Calculated properties

crystal; space group; functional; result; experiment
thortveitite (scandium disilicate) (Sc2Si2O7); No. 12; PBEsol; "direction-averaged CLTE at 300 K 1.989 ppm/°C; Gruneisen gamma at 300 K 0.405; C_P(T = 300 K) 185.0 J/(mol K); absolute entropy at 298.15 K 165.0 J/(mol K)"; linear thermal expansion coefficient = 5.37 10⁻⁶/K (ceramic, 298 to 1723 K)
Al4InAs3P2; No. 44; r2SCAN; "minimum optical phonon frequency ω_min at the Γ point (imaginary modes negative) 58.90 cm⁻¹; direction-averaged CLTE at 300 K 3.592 ppm/°C; Gruneisen gamma at 300 K 0.531; C_P(T = 300 K) 218.2 J/(mol K); absolute entropy at 298.15 K 270.4 J/(mol K)"; -